DFT results

PBEsol gives Fe9PtPd2 (space group P-3m1) (remark: without LO-TO splitting) a highest zone-center phonon frequency of 294 cm-1.
PBEsol gives CoNiCu<sub>3</sub> (space group #107) (remark: without LO-TO splitting) a highest zone-center phonon frequency of 291 cm-1.
r2SCAN predicts that K<sub>3</sub>Lu(PO<sub>4</sub>)<sub>2</sub> (space group #11) (remark: without LO-TO splitting) has a highest zone-center phonon frequency of 1132 cm-1.
PET-OMat-S+D3(BJ) (machine-learned potential) gives Hf<sub>2</sub>ZrS<sub>2</sub>Se<sub>4</sub> (space group #12) (biaxial ε<sub>∥</sub> = -2%, (001) plane) (remark: without LO-TO splitting) a highest zone-center phonon frequency of 314 cm-1.
r2SCAN gives D019 Mn<sub>3</sub>Ga (space group #194) (remark: without LO-TO splitting) a highest zone-center phonon frequency of 254 cm-1.
r2SCAN predicts that Li<sub>3</sub>PSe<sub>4</sub> (space group #31) (remark: without LO-TO splitting) has a highest zone-center phonon frequency of 448 cm-1.
r2SCAN predicts that W<sub>3</sub>Si<sub>4</sub> (space group #139) (shear strain of +1.12% between the [110] and [001] directions) (remark: without LO-TO splitting) has a highest zone-center phonon frequency of 443 cm-1.
rVV10 gives PSnF<sub>7</sub> (space group #2) (remark: without LO-TO splitting) a highest zone-center phonon frequency of 788 cm-1.
MACE-MPA-0 (machine-learned potential) gives NbW<sub>4</sub>Mo (space group #12) (-3% uniaxial strain parallel to [010]) (remark: without LO-TO splitting) a highest zone-center phonon frequency of 264 cm-1.
HSE06 predicts that MgZn<sub>3</sub>S<sub>2</sub>Te<sub>2</sub> (space group #5) (remark: without LO-TO splitting) has a highest zone-center phonon frequency of 344 cm-1.
MACE-MPA-0 (machine-learned potential) gives PdNi<sub>2</sub>AgSn<sub>2</sub> (space group #65) (remark: without LO-TO splitting) a highest zone-center phonon frequency of 210 cm-1.
r2SCAN gives Ca<sub>2</sub>GeS<sub>4</sub> (space group #40) (remark: has imaginary modes; without LO-TO splitting) a highest zone-center phonon frequency of 409 cm-1.
r2SCAN predicts that Ag<sub>2</sub>Cr<sub>3</sub>TaS<sub>8</sub> (space group #166) (remark: has imaginary modes; without LO-TO splitting) has a highest zone-center phonon frequency of 401 cm-1.
PBEsol predicts that In<sub>2</sub>Al<sub>2</sub>P<sub>3</sub>As (space group #38) (remark: without LO-TO splitting) has a highest zone-center phonon frequency of 410 cm-1.
PBEsol predicts that Ti3MoIn2 (space group Cmmm) (remark: without LO-TO splitting) has a highest zone-center phonon frequency of 294 cm-1.
SevenNet-0+D3(BJ) (machine-learned potential) predicts that AsSeCl (space group P21/m) (remark: doubtful: it relaxed to a cell whose proportions differ from the given one's by over 8%; without LO-TO splitting) has a highest zone-center phonon frequency of 244 cm-1.
LDA predicts that TiBiSe<sub>2</sub> (space group #187) (remark: without LO-TO splitting) has a highest zone-center phonon frequency of 353 cm-1.
HSE06 predicts that MnGaAl2 (space group I4/mmm) (remark: doubtful; without LO-TO splitting) has a highest zone-center phonon frequency of 294 cm-1.
r2SCAN gives CaZrO<sub>3</sub> (space group #161) (remark: without LO-TO splitting) a highest zone-center phonon frequency of 769 cm-1.
r2SCAN predicts that C15 NbCr<sub>2</sub> (space group #227) (+1.2% uniaxial strain parallel to [110]) (remark: without LO-TO splitting) has a highest zone-center phonon frequency of 406 cm-1.
r2SCAN gives BaScCuSe<sub>3</sub> (space group #63) (remark: without LO-TO splitting) a highest zone-center phonon frequency of 248 cm-1.
MACE-MPA-0 (machine-learned potential) gives Mo4NbN4 (space group I4/m) (remark: without LO-TO splitting) a highest zone-center phonon frequency of 483 cm-1.
r2SCAN gives Y<sub>4</sub>O<sub>4</sub>Se<sub>3</sub> (space group #38) (remark: without LO-TO splitting) a highest zone-center phonon frequency of 527 cm-1.
Stillinger-Weber (force field) predicts that ordered Cd<sub>0.6</sub>Hg<sub>0.4</sub>Se (space group #160) (using the Cd<sub>3</sub>Hg<sub>2</sub>S<sub>5</sub> cell parameters) (remark: without LO-TO splitting) has a highest zone-center phonon frequency of 282 cm-1.